MnPd12Cu6 (space group R-3); DFT-r2SCAN; density: 10.73 g cm⁻³; E_compound − E_competing phases: 27 meV atom⁻¹; cohesive energy: 4.12 eV/atom; electronic DOS g(EF): 0.78 per eV per atom
Ag4Mn3O8 (space group P4132); DFT-r2SCAN; enthalpy of formation: -1.2 eV/atom
uranium tetraaluminide (UAl4) (space group Imma); DFT-r2SCAN; enthalpy of formation: -0.2 eV/atom; vs experiment: formation enthalpy = -129.7 kJ/mol
MgCd2ZnO4 (space group Imma), Li-on-Zn substitution (Li_Zn); r2SCAN with HSE06 band edges (remark: further charges may be stable); unpaired electron number in the q = 0 state: 1; unpaired electron number in the q = -1 state: 0.00